Computed values

1. KAmBr3 (space group Cmcm, orthorhombic): r2SCAN+rVV10 volume of the unit cell (Z = 4) 673.0 Å³